First-principles data

PdMgSr in P4/nmm | DFT (r2SCAN) | NN Mg–Pd separation 2.75 angstrom | NN Sr–Pd separation 3.29 angstrom
IrRhFe₄ in C2/m | DFT (r2SCAN) | Bader partial charge averaged over Fe sites 0.40 e | Bader partial charge averaged over Rh sites -0.62 e | Bader partial charge averaged over Ir sites -0.97 e
R-3 ZnPdF6(0001) on R-3c Al2O3(0001), fit 2 | r2SCAN+rVV10 | work of separation per unit area 1.97 J/m^2 | shortest distance across the interface 1.92 angstrom | interface dipole 1.82 eV
Ca₂Cs₂TeO₆ in C2/m | DFT (r2SCAN) | elastic shear modulus 26 GPa | Young modulus 68 GPa
LaK₂CsCl₆ in R3 | r2SCAN+rVV10 | volume 36 Å^3/atom
OsTl₃F₈ in P6₃mc | DFT (r2SCAN) | conduction-band effective mass parallel to the ab plane 9.0 m₀
HfCrIr6 in P4/mmm | DFT-PBEsol | enthalpy of formation -0.5 eV/atom
AgZr/Al₂O₃ gate stack | DFT (r2SCAN) (remark: a learned potential made the glass) | work function of the separated electrode 3.666 eV | W_sep (unrelaxed) 1.732 J/m^2